Computed values

| Crystal | Symmetry | Case | Theory | Isotropic Eliashberg Tc [K] |
|---|---|---|---|---|
| Ti2Ge2N5 | P-3m1 | - | isotropic Eliashberg theory in r²SCAN | 6.1 |
| Sc3ZnO | Pm-3m | spin-orbit: if heavy | isotropic Eliashberg theory in r²SCAN | 0.0 |
| Ti2MoC2 | C2/m | - | isotropic Eliashberg theory in r²SCAN | 2.1 |